Simulation summary

DFT-PBEsol predicts that CuAu-I ordered InGaAs2 (P-4m2) has a unit cell volume (4 atoms) of 101.9 Å³ and a volume per atom of 25.48 Å³.
DFT-r2SCAN gives orthorhombic Ca3Al2Si3 (Cmcm) a unit-cell volume of 727.4 Å³ and a number of formula units Z of 4.
DFT-r2SCAN predicts that tetragonal Eu2Pd3AuGe4 (P-4m2) has a unit cell volume (10 atoms) of 195.3 Å³.
DFT-PBE gives tetragonal LiSr2IrO6 (I4/m) a cell volume of 249.2 Å³ and a number of atoms in the cell of 20.
GFN1-xTB (tight binding) gives simple cubic Ge (Pm-3m) a unit cell volume of 19.80 Å³, a number of atoms in the cell of 1 and a volume per atom of 19.80 Å³.
PET-OMAD-S (machine-learned potential) gives CdZnSSe (P3m1) a volume of the unit cell (4 atoms) of 93.86 Å³ and a volume per atom of 23.47 Å³.
WC gives LaGaSe2 (R-3m) a unit cell volume (hexagonal axes) of 343.9 Å³, a number of atoms in the cell of 12 and a volume per atom of 28.66 Å³.
PBE+D3(BJ) gives trigonal WTiSSe3 (P3m1) a cell volume V of 118.4 Å³ and a number of atoms in the cell of 6.
DFT-r2SCAN predicts that rhombohedral VNbC2 (R-3m) has a unit cell volume (hexagonal axes, 24 atoms) of 242.9 Å³.
DFT-PBEsol predicts that Ir2S3 (Pbcn) has a volume of the unit cell of 309.2 Å³, a number of formula units Z of 4 and a volume per atom of 15.46 Å³.
optB86b-vdW predicts that hexagonal Ta4Pt3 (P6/mmm) has a cell volume V (7 atoms) of 117.5 Å³.
Stillinger-Weber (force field) predicts that ZnHg7Se2Te4S2 (P1) has a volume of the unit cell (16 atoms) of 466.0 Å³.